DFT results

formula & symmetry & system & method & remark & result & lab value \\
\hline
Y$_3$RuPb$_3$Ge$_2$ & P$\bar{6}$2m & same cell size and shape as Y$_3$RuGa$_3$Ge$_2$ & r2SCAN+SOC & doubtful & density of states within about 0.2 eV of the Fermi level 0.407 states/eV per atom & - \\
Mo3S2Se2Te2 & P3m1 & - & r2SCAN meta-GGA & - & density of states within about 0.2 eV of the Fermi level 0.361 states/eV per atom & - \\
ordered LaIn$_{0.5}$Ga$_{0.5}$(110) slab & P4/mmm & 8.0 Å thin film & optB88-vdW & - & density of states within about 0.2 eV of the Fermi level 1.079 states/eV per atom & - \\
Sc$_4$Au$_3$Ge & R$\bar{3}$m & - & r2SCAN+SOC & - & density of states within about 0.2 eV of the Fermi level 0.546 states/eV per atom & - \\
WNi$_3$Mg$_2$ & P4/mmm & - & HSE06 hybrid DFT & - & density of states within about 0.2 eV of the Fermi level 0.469 states/eV per atom; shear modulus (Hill average) 70.53 GPa; Young's modulus (Hill average) 180.2 GPa; elastic constant C11 260.8 GPa; elastic constant C12 64.22 GPa; elastic constant C13 99.47 GPa & - \\
Sn3Ge4C & P3m1 & +2% uniaxial strain along [0001] & vdW-DF3-opt1 & doubtful & density of states within about 0.2 eV of the Fermi level 0.153 states/eV per atom & - \\
Fe$_3$Al$_2$Si & P$\bar{3}$m1 & - & TASK & doubtful & density of states within about 0.2 eV of the Fermi level 0.766 states/eV per atom; spin polarisation near the Fermi level -66.96 %; largest spin moment on one atom 1.030 μB & - \\
YCoAl$_2$ & Cmcm & same cell size and shape as YCoIn$_2$ & DFT-LDA & - & density of states within about 0.2 eV of the Fermi level 0.703 states/eV per atom & - \\
Th2NBiO & P3m1 & - & HSE06 hybrid DFT & - & density of states within about 0.2 eV of the Fermi level 0.080 states/eV per atom & - \\
ZrTaMo$_2$ & Fm$\bar{3}$m & same cell size and shape as ZrTaNb$_2$ & DFT (PBEsol) & - & density of states within about 0.2 eV of the Fermi level 1.303 states/eV per atom; mean Fermi velocity 4.876 10⁵ m/s & - \\
TiPd2Sn & I4/mmm & - & HSE06 hybrid DFT & - & density of states within about 0.2 eV of the Fermi level 0.374 states/eV per atom; mean Fermi velocity 3.942 10⁵ m/s & - \\
L12 CrPt$_3$ & - & - & HSE06 hybrid DFT & - & density of states within about 0.2 eV of the Fermi level 0.998 states/eV per atom; spin polarisation near the Fermi level 45.38 %; largest spin moment on one atom 3.484 μB & ordered moment 2.22 μB (for Cr, 300 K, ordered alloy) \\
Fe$_2$Co & P$\bar{3}$m1 & +2.4% equibiaxial strain in (0001), other strain components zero & r2SCAN meta-GGA & - & density of states within about 0.2 eV of the Fermi level 0.391 states/eV per atom; mean Fermi velocity 6.069 10⁵ m/s; spin polarisation near the Fermi level -34.19 %; largest spin moment on one atom 2.899 μB; orbital moment of the most magnetic element 0.057 μB; energy relative to the unstrained cell 18.87 meV/atom & - \\
Y$_2$Zn & I4/mcm & - & optB86b-vdW & - & density of states within about 0.2 eV of the Fermi level 1.834 states/eV per atom & - \\
HfCuNiAl & F$\bar{4}$3m & same cell size and shape as HfPdNiAl & r2SCAN meta-GGA & - & density of states within about 0.2 eV of the Fermi level 0.438 states/eV per atom; mean Fermi velocity 4.266 10⁵ m/s; largest spin moment on one atom 0.000 μB; Drude plasma energy (mean over directions) 3.839 eV; resistivity times mean free path, ρλ (mean over directions) 15.72 10⁻¹⁶ Ω m² & - \\
Ca$_4$IrPt(001) slab & C2/c & 7.8 Å thin film & MS-PBEl & - & density of states within about 0.2 eV of the Fermi level 0.606 states/eV per atom & - \\